Calculated properties

L12 PdPt<sub>3</sub>; DFT (r2SCAN); cell volume V 60.82 Å³; number of atoms in the cell 4
Li2GeC3Br4 (P3m1); r²SCAN+rVV10; cell volume V 433.6 Å³; number of atoms in the cell 20; volume per atom 21.68 Å³
C4H6N4O3S2 (P-1); HSE06+D3; cell volume V 408.3 Å³; number of formula units Z 2
Hf<sub>5</sub>S<sub>4</sub> (I4/m, tetragonal); vdW-DF2; cell volume V (18 atoms) 378.5 Å³
orthorhombic Ca<sub>2</sub>Si; r²SCAN+rVV10; cell volume V (12 atoms) 327.1 Å³; volume per atom 27.26 Å³
BiSbP<sub>2</sub>S<sub>2</sub> (P1, triclinic); r²SCAN+D3(BJ); cell volume V (Z = 1) 160.3 Å³
ferroelectric orthorhombic HfO<sub>2</sub>; TPSS; cell volume V 133.4 Å³; number of atoms in the cell 12
Mn<sub>3</sub>Pd (Pm-3m, cubic); SevenNet-l3i5 (machine-learned potential) (remark: not the ground state); cell volume V (Z = 1) 47.58 Å³; volume per atom 11.90 Å³